Computed values

When CsCl-type FeSi is calculated with DFT-r2SCAN, the unit cell volume (2 atoms) is 20.28 Å³. We ran r2SCAN+rVV10 on Nd1 Sc1 Te6 (space group Pm, #6) and found that its unit cell volume is 257.9 Å³ and its number of formula units Z is 1. We ran DFT-r2SCAN on La1 O4 Ta1 (space group C2/c, #15) and found that its unit cell volume (24 atoms) is 331.7 Å³. We ran DFT-r2SCAN on Ga12O17 (space group C2/m) and found that its unit cell volume is 1329 Å³ and its number of formula units Z is 4.